crystal; space group; functional; result
Cu13MnGe3S16; P-43n; r2SCAN; "volume of the conventional unit cell (Z = 2) 1165 Å³; volume per atom 17.65 Å³"
hcp Tb; -; r2SCAN; "cell volume 65.36 Å³; number of atoms in the cell 2"
LiAlMo2O8; P-1; HSE06; cell volume (Z = 2) 303.1 Å³
BeSi4O9; C2; r2SCAN; "volume of the unit cell (56 atoms) 667.5 Å³; volume per atom 11.92 Å³"